First-principles data

GGA-PBEsol run on In3Ga2As2Sb3 (R3m) finished: unit cell volume (hexagonal axes) = 888.0 Å³, number of formula units Z = 3, volume per atom = 29.60 Å³
r2SCAN meta-GGA run on Ag5K4O10 (P2/m) finished: volume of the unit cell = 318.4 Å³, number of formula units Z = 1, volume per atom = 16.76 Å³
r2SCAN meta-GGA run on AlInMgSe4 (I-4) finished: cell volume V = 384.8 Å³, number of atoms in the cell = 14
r2SCAN meta-GGA run on Rh3MgSc4 (P4/mmm) finished: conventional cell volume = 141.6 Å³, number of formula units Z = 1, volume per atom = 17.70 Å³
r2SCAN+U run on NpCaLi2F8 (C2) finished: unit cell volume = 295.9 Å³, number of formula units Z = 2
r2SCAN meta-GGA run on Y5ZrZn4 (P4/mmm) finished: volume of the unit cell = 237.7 Å³, number of formula units Z = 1
GFN1-xTB (tight binding) run on SiGe (P3m1) finished: cell volume V = 231.5 Å³, number of atoms in the cell = 10
GGA-PBE run on Cu4Mn4SrAs4 (I4/m) finished: volume of the unit cell = 441.0 Å³, number of atoms in the cell = 26
MS2 run on InAu2Zr3 (P4/mmm) finished: unit cell volume = 119.9 Å³, number of formula units Z = 1
r2SCAN meta-GGA run on Ag4O3 (I4_1/amd) finished: conventional cell volume (Z = 4) = 450.5 Å³, volume per atom = 16.09 Å³
r2SCAN meta-GGA run on Hf3Zr3TiN8 (R-3m) finished: conventional cell volume (hexagonal axes, 45 atoms) = 543.6 Å³
r2SCAN meta-GGA run on VMoGe4 (C2/m) finished: cell volume V = 177.8 Å³, number of formula units Z = 2, volume per atom = 14.82 Å³
HSE06 hybrid DFT run on Pb2Cu2ScCa (P-3m1) finished: cell volume (6 atoms) = 134.2 Å³
PET-OMAD-S (machine-learned potential) run on TiGeSi (C2/c) finished: conventional cell volume = 175.5 Å³, number of atoms in the cell = 12
optB88-vdW run on In2Na2GeSe6 (Cc) finished: unit cell volume = 1283 Å³, number of atoms in the cell = 44
r2SCAN meta-GGA run on Sn5Si3 (Cm) finished: unit cell volume = 465.2 Å³, number of formula units Z = 2
r2SCAN meta-GGA run on AlCo2La (R-3m) finished: unit cell volume (hexagonal axes) = 238.4 Å³, number of formula units Z = 3, volume per atom = 19.87 Å³
GGA-PBEsol run on TaLi3Se2Te2 (Cc) finished: unit-cell volume = 1032 Å³, number of atoms in the cell = 32, volume per atom = 32.26 Å³
PET-OMAD-S (machine-learned potential) run on TaRu3 (Pm-3m) finished: volume of the conventional unit cell = 57.13 Å³, number of formula units Z = 1, volume per atom = 14.28 Å³
EAM (force field) run on CuAuTiMg (F-43m) finished: unit cell volume = 276.2 Å³, number of atoms in the cell = 16, volume per atom = 17.26 Å³
PET-OMat-S (machine-learned potential) run on Ga3P2As (P3m1) finished: volume of the conventional unit cell = 130.9 Å³, number of formula units Z = 1, volume per atom = 21.81 Å³
r2SCAN meta-GGA run on B3 AlP finished: unit cell volume (8 atoms) = 163.9 Å³
r2SCAN meta-GGA run on K2PdH3 (Immm) finished: volume of the conventional unit cell = 203.3 Å³, number of formula units Z = 2, volume per atom = 16.94 Å³
GFN1-xTB (tight binding) run on LiHgC12 (P6/mmm) (remark: doubtful: it relaxed to a cell whose proportions differ from the given one's by over 8%) finished: volume of the unit cell = 174.1 Å³, number of formula units Z = 1
GGA-PBEsol run on NiCo3B2 (Fmm2) finished: cell volume V (24 atoms) = 200.6 Å³, volume per atom = 8.360 Å³
r2SCAN meta-GGA run on Ag5Cu (Cm) finished: unit cell volume = 197.0 Å³, number of atoms in the cell = 12
r2SCANh run on Rb2KBP2 (I4/mmm) finished: cell volume V = 426.6 Å³, number of formula units Z = 2
PET-OMat-S (machine-learned potential) run on In2Co2LaB (P4/mmm) finished: cell volume = 105.4 Å³, number of atoms in the cell = 6
SevenNet-l3i5 (machine-learned potential) run on Zr4S7Se (R3m) finished: unit cell volume (hexagonal axes, 36 atoms) = 877.4 Å³
vdW-DF2 run on zircon-type VLuO4 (I4_1/amd) finished: unit-cell volume (24 atoms) = 327.8 Å³
GGA-PBE run on Al2SrS4 (I-4) finished: unit cell volume = 348.2 Å³, number of formula units Z = 2
r2SCAN+D3(BJ) run on C8H8BrNSe2 (P2_1) finished: unit cell volume (Z = 2) = 508.0 Å³